Calculated properties

r²SCAN+D4 gives triclinic SbIO2F4 in #2 a mass density of 4.59 g cm⁻³ and an energy above the convex hull of competing phases of -13 meV per atom.